Formula & Space group & Theory & Remark & Result \\
\hline
RhOs$_2$ & P6$_3$/mmc & r2SCAN & - & cell volume V (Z = 2) 83.58 Å³ \\
Na$_3$TeF & Pm-3m & PET-OMAD-S (machine-learned potential) & - & unit cell volume (Z = 1) 102.2 Å³; volume per atom 20.44 Å³ \\
Nb$_5$TaSi$_4$ & P4/m & r2SCAN & - & unit cell volume 158.3 Å³; number of atoms in the cell 10; volume per atom 15.83 Å³ \\
Sn$_8$RhRu$_3$ & P422 & PBEsol & - & cell volume (Z = 1) 231.2 Å³ \\
RhCa$_2$ & Fm-3m & PBEsol & - & unit-cell volume 316.3 Å³; number of atoms in the cell 12; volume per atom 26.36 Å³ \\
Zr2InC & Cmcm & r2SCAN & - & conventional cell volume 287.2 Å³; number of formula units Z 4 \\
Tl3VSeS3 & R3m & PET-OMat-S (machine-learned potential) & - & conventional cell volume (hexagonal axes, Z = 3) 697.8 Å³ \\
ZrNF & Pmmn & r2SCAN & - & unit cell volume 78.12 Å³; number of formula units Z 2 \\
Zn$_2$MgO$_3$ & P3m1 & PBEsol & - & unit cell volume (6 atoms) 71.12 Å³; volume per atom 11.85 Å³ \\
SbGaO$_3$ & P4mm & r2SCAN+D3(BJ) & - & unit cell volume 60.91 Å³; number of atoms in the cell 5; volume per atom 12.18 Å³ \\
VNbTi & P4/nmm & r2SCAN+rVV10 & - & unit cell volume (Z = 2) 96.27 Å³ \\
tetragonal rutile SnO$_2$ & - & SevenNet-0 (machine-learned potential) & - & volume of the conventional unit cell 75.59 Å³; number of formula units Z 2 \\
rock salt PbTe & Fm-3m & r2SCAN & - & unit cell volume (Z = 4) 277.7 Å³; volume per atom 34.71 Å³ \\
Cd$_3$Pt$_2$RhCa$_3$ & P-62m & r2SCAN & - & unit cell volume (Z = 1) 195.6 Å³ \\
H$_4$MnO$_2$BrCl & Cm & PBE & - & conventional cell volume (Z = 2) 274.7 Å³; volume per atom 15.26 Å³ \\
NiRh$_5$ & P-6m2 & PET-OMat-S (machine-learned potential) & - & unit cell volume (6 atoms) 81.97 Å³; volume per atom 13.66 Å³ \\
Lu2O2Te & I4/mmm & r2SCAN+rVV10 & - & unit cell volume 178.2 Å³; number of atoms in the cell 10 \\
TaSe2H & R3m & rVV10 & - & unit cell volume (hexagonal axes) 211.1 Å³; number of formula units Z 3 \\
IrSe$_2$ & P-3m1 & r2SCAN & - & unit cell volume (6 atoms) 134.0 Å³; volume per atom 22.33 Å³ \\
AuSn2Sb & R-3m & PET-OMAD-S (machine-learned potential) & - & unit cell volume (hexagonal axes, Z = 3) 299.8 Å³ \\
ScVCr2O6 & R3 & MACE-MPA-0 (machine-learned potential) & not the ground state & volume of the conventional unit cell (hexagonal axes, Z = 3) 325.4 Å³; volume per atom 10.85 Å³ \\
LiTlSe$_2$O$_8$ & C2/m & r2SCAN & - & volume of the unit cell 319.4 Å³; number of formula units Z 2 \\
Au6Cu & P4/mmm & LDA & - & unit-cell volume 122.0 Å³; number of formula units Z 1 \\
KNbB$_2$O$_6$ & R-3m & r2SCAN & - & unit-cell volume (hexagonal axes, Z = 3) 376.8 Å³; volume per atom 12.56 Å³ \\